Crystal  Symmetry  Functional  Total magnetic moment per formula unit [μB]
HfTi<sub>5</sub>C<sub>3</sub>  C2/m  DFT-r2SCAN  0.00